| crystal | symmetry | system | theory | result |
|---|---|---|---|---|
| TiGeSi | Fdd2 | - | DFT-r2SCAN | formation energy -0.4 eV per atom |
| Sr3Mn2O8 | R-3m, No. 166 | (0001)-oriented surface, terminated by Sr over 3 O, from the bulk band edges | r²SCAN+U | valence band maximum below the vacuum level 3.8 eV |